melt-quenched amorphous As₀.₁₆Se₀.₈₄
functional: r²SCAN+rVV10
remark: a learned potential made the glass
density ρ: 4.29 g cm⁻³

monoclinic Sn₅Se₆ in C2/m, monoclinic, substitutional In on the Sn site (InSn) (site 3 of 3), x_In = 20%
functional: DFT (PBEsol)
DOS within ~0.4 eV of EF: 0.361 states/eV per atom

orthorhombic Mo₃Fe in Cmmm, orthorhombic
functional: DFT (r2SCAN)
reflectivity for light of wavelength 450 nm: 57 %
reflectivity for light of wavelength 550 nm: 60 %
reflectivity for light of wavelength 633 nm: 63 %
reflectivity for light of wavelength 650 nm: 63 %

tetragonal LaCuSe in P4/nmm, tetragonal
functional: hybrid DFT (HSE06)
remark: doubtful: it includes the strain energy of another functional's geometry
formation energy per atom: -0.90 eV/atom

LaGeBO5 in P31
functional: DFT (r2SCAN)
phonon contribution to the Helmholtz free energy (T = 50 K): 86 meV/atom
phonon contribution to the Helmholtz free energy (T = 100 K): 85 meV/atom
phonon contribution to the Helmholtz free energy (T = 200 K): 76 meV/atom
phonon contribution to the Helmholtz free energy (T = 298 K): 62 meV/atom
phonon contribution to the Helmholtz free energy (T = 600 K): -15 meV/atom
phonon contribution to the Helmholtz free energy (T = 1000 K): -169 meV/atom

monoclinic CsCeP₄O₁₂ in P2₁, monoclinic
functional: r²SCAN+U
EFG tensor eigenvalue Vzz for Cs: -5.16 ×10²¹ V/m²
electric field gradient asymmetry η at the cesium nucleus: 0.92
Cs quadrupolar coupling constant CQ (absolute value): 0.428 MHz
highest Cs NQR frequency: 0.083 MHz

monoclinic BaZn(SeO₃)₂ in P2₁/c, monoclinic
functional: DFT (r2SCAN)
atomic volume: 16.4 Å3/atom

orthorhombic SrNb₂O₄ in Pbcm, orthorhombic
functional: G₀W₀@r²SCAN, with spin-orbit coupling where it matters, averaged at 300 K, over all directions
mean effective mass of conduction electrons from one-shot GW: 0.807 m0

Y2CSe in R3m, at 600 K
functional: DFT (r2SCAN)
cubic-to-harmonic force ratio in percent at classical thermal displacements: 19
percentage contribution of four-phonon processes to the scattering of heat-carrying phonons: 11
percent of lattice heat conduction due to interband phonon tunneling: 5

La3SbO7 in Cmcm, at 300 K
functional: DFT (r2SCAN)
frequency at 50% cumulative lattice thermal conductivity: 54 cm^-1
frequency at 90% cumulative lattice thermal conductivity: 295 cm^-1

trigonal Mg₃Ta₆O₁₁ in P-3m1, trigonal, calculated at 600 K
functional: DFT (r2SCAN)
phonon thermal conductivity along the a axis: 8.1 W/m·K
lattice thermal conductivity along the b axis: 8.1 W/m·K
κph ∥ c: 6.2 W/m·K

tetragonal HfMo₂Mn in P4/nmm, tetragonal
functional: DFT (r2SCAN)
formation energy per atom: -0.05 eV/atom

KLiCrO4 in Pna21
functional: DFT (r2SCAN)
average QTAIM charge of K: 0.89 e
average QTAIM charge of Li: 0.90 e
average QTAIM charge of Cr: 2.18 e
average QTAIM charge of O: -0.99 e

Mg2ZrIr2 in Cmmm
functional: DFT (r2SCAN)
ωp: 4.43 eV
root-mean-square Fermi velocity: 6.85 ×10⁵ m/s
figure of merit ρ0λ: 18.2 ×10⁻¹⁶ Ω m²
ħω_p,min: 2.96 eV
largest principal value of ωp: 6.23 eV
resistivity × MFP along the best axis: 10.2 ×10⁻¹⁶ Ω m²

orthorhombic Fe₂Pd₄Pt in Immm, orthorhombic
functional: DFT (r2SCAN)
average QTAIM charge of Fe: 0.75 e
average QTAIM charge of Pd: -0.24 e
average QTAIM charge of Pt: -0.55 e

InGaTe3 in Cc
functional: r²SCAN+rVV10
Te 5s PDOS per atom integrated over occupied states: 1.7
barycentre of the filled part of the Te 5s band referenced to the valence band edge Ev: -11.04 eV
Te 5p PDOS per atom integrated over occupied states: 4.2
barycentre of the filled part of the Te 5p band referenced to the valence band edge Ev: -2.56 eV

orthorhombic Ba₃Sn₂Ge₂ in Immm, orthorhombic
functional: DFT (r2SCAN)
ωp: 2.82 eV
root-mean-square Fermi velocity: 4.14 ×10⁵ m/s
figure of merit ρ0λ: 29.9 ×10⁻¹⁶ Ω m²
ħω_p,min: 1.46 eV
largest principal value of ωp: 4.20 eV
resistivity × MFP along the best axis: 15.3 ×10⁻¹⁶ Ω m²

ZrCuSiAs-type LaZnAsO
functional: r²SCANh, of the electrons alone, at long wavelengths
birefringence: 0.381
refractive index: 2.878

rhombohedral Ti₂Ru₃As₂ in R3m, rhombohedral, vacancy on the As sublattice (VAs), 3a site (0, 0, 0.25), most favorable growth conditions for the defect
functional: r²SCAN with HSE06 band edges
remark: further charges may be stable
formation energy (charge -3, Fermi level at VBM): 4.14 eV

orthorhombic Pb₂(HF₂)F₃ in Cmcm, orthorhombic
functional: r²SCAN+rVV10
effective mass of electrons in the layer plane: 0.72 m0
electron effective mass for density of states calculations: 1.0 m0
effective density of states in the conduction band at 300 K: 2.6e+19 cm⁻³
energy of the next conduction band above the lowest one: 0.79 eV
hole mass: 1.8 m0
in-plane hole effective mass m*h,∥: 1.4 m0

GaAl4N5 in P63mc
functional: DFT (r2SCAN)
density ρ: 3.88 g cm⁻³
formation energy with respect to competing phases: 5 meV/atom
cohesive energy (E_coh): 5.55 eV/atom

rhombohedral Cs₄BeBiSb in R3m, rhombohedral
functional: hybrid DFT (HSE06)
calculated energy band gap: 1.47 eV

tetragonal CaPd₉Sb₂ in P4/mmm, tetragonal
functional: DFT (r2SCAN)
400–700 nm absorption cross section per volume of a sphere in water in the small-particle limit: 15 μm²/μm³
700–1350 nm absorption cross section per volume of a sphere in water in the small-particle limit: 3.6 μm²/μm³

monoclinic AgCd₂InSe₄ in Cm, monoclinic
functional: DFT (r2SCAN)
density ρ: 5.558 g cm⁻³
mean nearest-neighbour (NN) spacing: 2.607 Å
length of lattice vector a: 15.84 Å
unit-cell parameter b: 4.315 Å
lattice parameter c: 7.492 Å
lattice parameter β (conventional cell): 117.0 °